| Formula | Symmetry | Case | Theory | Remark | Result |
|---|---|---|---|---|---|
| ordered Ni₃Sn₀.₅Ge₀.₅ | No. 123 | - | r²SCAN | - | 11 component of the elastic stiffness tensor in Voigt notation 285 GPa; 12 component of the elastic stiffness tensor in Voigt notation 154 GPa; 13 component of the elastic stiffness tensor in Voigt notation 158 GPa; 33 component of the elastic stiffness tensor in Voigt notation 283 GPa; 44 component of the elastic stiffness tensor in Voigt notation 112 GPa; 66 component of the elastic stiffness tensor in Voigt notation 112 GPa |
| half-Heusler HfPtGe | - | +3.6% strain along the [001] axis, no transverse cell relaxation | r²SCAN | - | E_strain 16.55 meV per atom; uniaxial stress (tension positive) 7.373 GPa |
| Ca-Mg-Pt compound CaMg₃Pt | No. 11 | - | r²SCAN | - | intensity reflection coefficient at 450 nm 65 %; intensity reflection coefficient at 550 nm 71 %; intensity reflection coefficient at 633 nm 75 %; intensity reflection coefficient at 650 nm 76 % |
| lithium tetrafluoroantimonate(III) (LiSbF₄) | No. 198 | - | r²SCAN | - | dω/dP of the highest-frequency phonon 7.2 cm-1/GPa; Gruneisen parameter of the highest phonon mode 0.46; γ_min for phonon modes with ω ≥ 50 cm-1 0.15; B 37 GPa |
| CdₓMg₁₋ₓTe (x = 0.625)–InSb heterointerface (substrate: InSb(110)) | - | - | HSE06 + spin-orbit coupling | this method failed a lab check: barrier for electrons | electron barrier from Cd₀.₆₂₅Mg₀.₃₇₅Te into InSb -0.759 eV |
| Pd-Zn compound Pd₃Zn₅ | No. 69 | - | r²SCAN | - | average QTAIM atomic volume of Pd 17.0 Å3; average QTAIM atomic volume of Zn 12.1 Å3 |
| 2H-moly disulfide | No. 194 | - | r²SCAN+rVV10 | - | energy separation ΔE to the next valence band 0.57 eV |
| CaYGaGe | Amm2 | - | r²SCAN | - | magnetization M 0.06 Bohr magnetons per atom |
| MgZn₂(AsO₄)₂ | No. 14 | Zn-site Li, under the most favorable growth conditions for the defect | r²SCAN with HSE06 band edges | further charges may be stable | defect formation enthalpy with the Fermi energy at midgap 0.86 eV |
| VFe3Ni4 | I4/mmm | - | r²SCAN | - | imaginary part of the interband dielectric function at 0.5 eV 49; imaginary part of the interband dielectric function at 0.75 eV 34; imaginary part of the interband dielectric function at 1 eV 30; imaginary part of the interband dielectric function at 1.25 eV 35; imaginary part of the interband dielectric function at 1.5 eV 42; imaginary part of the interband dielectric function at 2 eV 42 |
| Ba₂Ag₂US₅ (barium silver uranium sulfide) | No. 12 | - | r²SCAN+rVV10 shifted to the HSE06 gap | - | long-wavelength refractive index 2.39; high-frequency dielectric constant 5.73; refractive index at a wavelength of 589 nm 2.60; Δn(λ → ∞) 0.128; birefringence Δn at 589 nm 0.327; direct absorption onset at α = 1 μm⁻¹ 2.23 eV |
| ordered GeSe₀.₂₅S₀.₇₅ | No. 2 | - | r²SCAN+rVV10 | without LO-TO splitting | highest optical phonon frequency at Γ 324 cm-1 |